Simulation summary

Calculations on Li2Pd4BiAsO8 (space group P4mm, No. 99) with GGA-PBE yield a conventional cell volume of 212.0 Å³, a number of atoms in the cell of 16 and a volume per atom of 13.25 Å³.

Calculations on B2 MgLa (space group Pm-3m, No. 221) with HSE06 yield a conventional cell volume of 62.86 Å³ and a number of formula units Z of 1.

With GGA-PBEsol, we obtain for MgHfZn6 (space group P4/mmm, No. 123) a conventional cell volume (8 atoms) of 125.0 Å³.

Calculations on ZrHf3N4 (space group Pm-3m, No. 221) with PET-OMAD-S (machine-learned potential) yield a conventional cell volume of 91.73 Å³ and a number of formula units Z of 1.

With GGA-PBEsol, we obtain for Zr4PtCu (space group I422) a conventional cell volume of 228.5 Å³, a number of atoms in the cell of 12 and a volume per atom of 19.04 Å³.

With GGA-PBEsol, we obtain for LiMgSc8Cd2Zn4 (space group P2/m, No. 10) a conventional cell volume (16 atoms) of 312.9 Å³.

Calculations on NaHg2 (space group P6/mmm, No. 191) with r²SCAN yield a conventional cell volume of 72.87 Å³ and a number of formula units Z of 1.

Calculations on TiCo4Ni (space group F-43m, No. 216) with MACE-MPA-0 (machine-learned potential) yield a conventional cell volume of 287.8 Å³ and a number of atoms in the cell of 24.

With EAM (force field), we obtain for ZrTi2 (space group P6/mmm, No. 191) a conventional cell volume (Z = 1) of 58.63 Å³ and a volume per atom of 19.54 Å³.

Calculations on Li2AcPt3 (space group P6/mmm, No. 191) with r²SCAN yield a conventional cell volume (6 atoms) of 104.9 Å³.

Calculations on AcAg2BSe4 (space group I222, No. 23) with SevenNet-0 (machine-learned potential) yield a conventional cell volume (Z = 2) of 373.8 Å³.

Calculations on KMg3CdP3 (space group Pmm2, No. 25) with r²SCAN yield a conventional cell volume (8 atoms) of 191.3 Å³ and a volume per atom of 23.91 Å³.

Calculations on TlSnBrF2 (space group Amm2) with rev-vdW-DF2 yield a conventional cell volume of 274.4 Å³ and a number of formula units Z of 2.

Calculations on Cd24Be5GeSe30 (space group C2, No. 5) with HSEsol yield a conventional cell volume (Z = 2) of 3082 Å³ and a volume per atom of 25.68 Å³.

With r²SCAN+rVV10, we obtain for Mn2Fe2PtNi5 (space group P4mm) a conventional cell volume of 119.5 Å³ and a number of formula units Z of 1.

Calculations on MgLa2Zn3 (space group P4/mmm, No. 123) with SevenNet-0 (machine-learned potential) yield a conventional cell volume of 141.8 Å³ and a number of atoms in the cell of 6.